Crystal & System & Theory & Remark & Highest stable charge [e] & Lowest stable charge [e] \\
\hline
hexagonal GaN & N$_{\mathrm{i}}$-Sn$_{\mathrm{Ga}}$ complex & HSE06 & shallow levels aren't counted & 2 & 0 \\